r²SCAN+rVV10 with HSE06 band edges gives cubic BaS(100) grown on cubic BaSe(100) a valence offset (film less substrate) of -0.742 eV and a conduction offset (film less substrate) of -0.344 eV.
r²SCAN+rVV10 with HSE06 band edges predicts that cubic BaSnO3(100) grown on cubic GaAs(100), lattice match 2 has a valence offset (film less substrate) of -1.84 eV and a conduction offset (film less substrate) of -0.565 eV.
r²SCAN+rVV10 gives I-42d AgInS2(103) on I-42d CuAlTe2(103) (remark: not checked against measurements) a valence offset (film less substrate) of -0.84 eV and a conduction offset (film less substrate) of -1.61 eV.
r²SCAN+rVV10 with HSE06 band edges gives fluorite CaF2(111) grown on cubic AlAs(111)B, lattice match 3 a valence offset (film less substrate) of -6.22 eV and a conduction offset (film less substrate) of 1.29 eV.
r²SCAN+rVV10 with HSE06 band edges gives wolframite InNbO4(010) grown on orthorhombic CrSBr(001) a valence offset (film less substrate) of -0.50 eV and a conduction offset (film less substrate) of 2.63 eV.
r²SCAN+rVV10 with HSE06 band edges predicts that cubic ZnS(110) grown on orthorhombic Si2N2O(110) has a valence offset (film less substrate) of 0.26 eV and a conduction offset (film less substrate) of -2.98 eV.
r²SCAN+rVV10 with HSE06 band edges predicts that rock-salt MgO(100) grown on β-BaO2H2(001) has a valence offset (film less substrate) of 0.69 eV and a conduction offset (film less substrate) of 0.90 eV.
r²SCAN+rVV10 with HSE06 band edges gives cubic Gd2O3(110) grown on sulvanite-type Cu3TaTe4(110) (remark: 4f levels left out) a valence offset (film less substrate) of -1.93 eV and a conduction offset (film less substrate) of 1.83 eV.
r²SCAN+rVV10 with HSE06 band edges predicts that mullite-type Bi2Al4O9(010) grown on cubic AlP(110) has a valence offset (film less substrate) of -1.41 eV and a conduction offset (film less substrate) of 0.19 eV.
r²SCAN+rVV10 with HSE06 band edges gives monoclinic HfZrO4(001) [ferroelectric hafnia (100)] grown on cubic Sc4C3(100) a valence offset (film less substrate) of -4.01 eV and a conduction offset (film less substrate) of 0.740 eV.
r²SCAN+rVV10 with HSE06 band edges predicts that orthorhombic MoO3(100) grown on cubic CdS(100) has a valence offset (film less substrate) of -1.89 eV and a conduction offset (film less substrate) of -0.80 eV.
r²SCAN+rVV10 with HSE06 band edges predicts that trigonal La2O2S(0001) grown on trigonal Ge2As2Te5(0001) has a valence offset (film less substrate) of -1.06 eV and a conduction offset (film less substrate) of 2.57 eV.
r²SCAN+rVV10 with HSE06 band edges predicts that trigonal CaCd2P2(0001) grown on chalcopyrite AgGaTe2(110) has a valence offset (film less substrate) of -0.13 eV and a conduction offset (film less substrate) of 0.42 eV.
r²SCAN+rVV10 with HSE06 band edges predicts that cubic CuBr(110) grown on tetragonal AlInP2(112) [zincblende (110)], lattice match 2 (remark: not checked against measurements) has a valence offset (film less substrate) of -0.09 eV and a conduction offset (film less substrate) of -0.09 eV.
r²SCAN+rVV10 with HSE06 band edges predicts that Fm-3m ZrO2(110) on Fd-3m ZnAl2S4(110) has a valence offset (film less substrate) of -0.59 eV and a conduction offset (film less substrate) of 1.00 eV.
r²SCAN+rVV10 with HSE06 band edges predicts that PbFCl-type BaHBr(001) grown on cubic BP(100) has a valence offset (film less substrate) of -0.01 eV and a conduction offset (film less substrate) of 2.12 eV.
r²SCAN+rVV10 with HSE06 band edges gives Pm-3m SrZrO3(110) on I-42d CuGaS2(110) a valence offset (film less substrate) of -1.89 eV and a conduction offset (film less substrate) of 0.771 eV.
r²SCAN+rVV10 with HSE06 band edges gives antifluorite K2S(110) grown on P-AuBr(001) a valence offset (film less substrate) of 0.380 eV and a conduction offset (film less substrate) of 1.23 eV.
r²SCAN+rVV10 with HSE06 band edges predicts that tetragonal AlGaAs2(112) [zincblende (110)] grown on cubic Sc2O3(110) has a valence offset (film less substrate) of 3.08 eV and a conduction offset (film less substrate) of -0.851 eV.
r²SCAN+rVV10 with HSE06 band edges predicts that cubic Na2Se(110) grown on tetragonal SrS2(112) has a valence offset (film less substrate) of -1.16 eV and a conduction offset (film less substrate) of -0.588 eV.
r²SCAN+rVV10 with HSE06 band edges gives orthorhombic ZnSb(100) grown on orthorhombic Sb2Se3(101) a valence offset (film less substrate) of 1.00 eV.
r²SCAN+rVV10 with HSE06 band edges gives orthorhombic MoO3(100) grown on cubic GeTe(100) a valence offset (film less substrate) of -2.93 eV and a conduction offset (film less substrate) of -0.01 eV.
r²SCAN+rVV10 with HSE06 band edges gives tetragonal K2PtCl4(001) grown on monoclinic HfZrO4(001) [ferroelectric hafnia (100)] a valence offset (film less substrate) of 3.77 eV and a conduction offset (film less substrate) of 1.12 eV.
r²SCAN+rVV10 with HSE06 band edges gives fluorite CaF2(111) grown on hexagonal MoTe2(0001) a valence offset (film less substrate) of -4.12 eV and a conduction offset (film less substrate) of 4.16 eV.
r²SCAN+rVV10 with HSE06 band edges gives trigonal Ho2O2Se(0001) grown on trigonal ZrS2(0001) (remark: 4f levels left out) a valence offset (film less substrate) of 1.12 eV and a conduction offset (film less substrate) of 2.41 eV.
r²SCAN+rVV10 with HSE06 band edges gives orthorhombic Zn2SnO4(010) [spinel (110)] grown on cubic BAs(110) a valence offset (film less substrate) of -2.58 eV and a conduction offset (film less substrate) of -1.52 eV.
r²SCAN+rVV10 with HSE06 band edges predicts that Pnma CaZrO3(100) on F-43m GaAs(110) has a valence offset (film less substrate) of -3.52 eV and a conduction offset (film less substrate) of 0.810 eV.
r²SCAN+rVV10 with HSE06 band edges gives α-Ge3N4(10-10) grown on cubic GaAs(110) a valence offset (film less substrate) of -0.89 eV and a conduction offset (film less substrate) of 1.62 eV.
r²SCAN+rVV10 with HSE06 band edges predicts that rhombohedral La2GeI2(0001) grown on cubic SrTiO3(110) has a valence offset (film less substrate) of 1.95 eV and a conduction offset (film less substrate) of -0.75 eV.
r²SCAN+rVV10 with HSE06 band edges gives monoclinic Ga2O3(100) grown on monoclinic Li3TaO4(001) a valence offset (film less substrate) of 0.05 eV and a conduction offset (film less substrate) of -1.94 eV.
r²SCAN+rVV10 with HSE06 band edges gives cubic InP(110) grown on cubic Ge(110), lattice match 3 (remark: this method missed its lab check) a valence offset (film less substrate) of -0.96 eV and a conduction offset (film less substrate) of -0.25 eV. Experiment gives the interface of Ge with InP a valence band offset of 0.64 eV (in size, photoemission) and a conduction band offset of 0.04 eV (in size, (110) face, amorphous Ge overlayer, photoemission).
r²SCAN+rVV10 with HSE06 band edges gives Ibam SiS2(010) on I-42d ZnGeAs2(100) a valence offset (film less substrate) of -1.94 eV and a conduction offset (film less substrate) of 0.918 eV.